With r2SCAN+rVV10 shifted to the HSE06 gap, we obtain for orthorhombic Sb2SeS2 (#62) a refractive index at 589 nm (along a) of 3.90, a refractive index at 589 nm (along b) of 3.46 and a refractive index at 589 nm (along c) of 4.03.